We ran r2SCAN+rVV10 on AlCu$_{2}$MgTe$_{4}$ (space group No. 121) and found that its interband ε$_{2}$ at 0.5 eV is 14, its interband ε$_{2}$ at 0.75 eV is 4.7, its interband ε$_{2}$ at 1 eV is 2.9, its interband ε$_{2}$ at 1.25 eV is 0.96, its interband ε$_{2}$ at 1.5 eV is 0.39 and its interband ε$_{2}$ at 2 eV is 0.77.